Simulation summary

the lanthanum palladium zinc germanide La2PdZn3Ge4 [P-4m2] was studied in DFT (r2SCAN), where its energy above hull equals 31 meV/atom, its cohesive energy equals 3.81 eV/atom, its states at Fermi level equals 0.30 per eV per atom, its unenhanced Sommerfeld coefficient equals 7.1 mJ/(mol K²) and its density equals 7.38 g/cm³.
Within DFT (r2SCAN), MgTiCu4Ga2 intermetallic [P4/mmm] is found to have an energy above hull of 60 meV/atom, a cohesive energy of 3.66 eV/atom, a states at Fermi level of 0.28 per eV per atom, an unenhanced Sommerfeld coefficient of 5.20 mJ/(mol K²) and a density of 7.17 g/cm³.